First-principles data

At the r2SCAN+rVV10 level, NdBi3O4Br4 (Amm2) (remark: 4f levels left out) shows an energy above hull of 0.0 meV/atom, a density of 7.63 g/cm³ and a formation energy with spin-orbit coupling of -1.684 eV/atom.
At the r2SCAN+rVV10 level, CuSe4S2Br2 (P-1, #2) shows an energy above hull of 33 meV/atom, a cohesive energy of 2.78 eV/atom and a density of 4.43 g/cm³.
At the r2SCAN+U level, ordered Sr2CuW0.2Mo0.8O6 (C2/m, #12) shows an energy above hull of 31 meV/atom and a density of 6.02 g/cm³.
At the r²SCAN level, barium magnesium gallium nitride (BaMg2Ga2N4) (Cm, #8) shows an energy above hull of 0.0 meV/atom, a cohesive energy of 4.16 eV/atom and a density of 5.27 g/cm³.
At the r2SCAN+rVV10 level, francium sodium terbium iodide (Fr2NaTbI6) (Fm-3m, #225) (remark: 4f levels left out) shows an energy above hull of 4 meV/atom, a density of 5.15 g/cm³ and a formation energy with spin-orbit coupling of -1.652 eV/atom.
According to r²SCAN, strontium magnesium zinc fluoride (SrMgZn2F8) (Cmmm, #65) has an energy above hull of 78 meV/atom, a cohesive energy of 4.36 eV/atom and a density of 4.19 g/cm³.
According to r2SCAN+U, U3F12·H2O (Cm, #8) has an energy above hull of 0.0 meV/atom and a density of 6.63 g/cm³.
At the r2SCAN+rVV10 level, thallium strontium beryllium fluoride (Tl2SrBe2F8) (C2, #5) shows an energy above hull of 0.0 meV/atom, a cohesive energy of 4.91 eV/atom, a density of 5.98 g/cm³ and a formation energy with spin-orbit coupling of -3.228 eV/atom.
According to r²SCAN, the Hf-Pt compound Hf2Pt (Fd-3m, #227) has an energy above hull of 0.0 meV/atom, a cohesive energy of 6.98 eV/atom, a density of 15.21 g/cm³ and a formation energy with spin-orbit coupling of -0.859 eV/atom.
According to r2SCAN+rVV10, calcium aluminum bromide (CaAl2Br8) (C2/m, #12) has an energy above hull of 0.0 meV/atom, a cohesive energy of 3.50 eV/atom and a density of 3.37 g/cm³.
At the r²SCAN level, KCaZnF6 (Imma) shows an energy above hull of 43 meV/atom, a cohesive energy of 4.03 eV/atom and a density of 3.27 g/cm³.
According to r²SCAN, Li2MoSiN4 (I-4, #82) has an energy above hull of 70 meV/atom, a cohesive energy of 4.96 eV/atom and a density of 3.56 g/cm³.